HSE run on monoclinic Cd3HgSTe3 [No. 6] finished: average nearest-neighbor distance around Cd (CN = 4) = 2.778 Å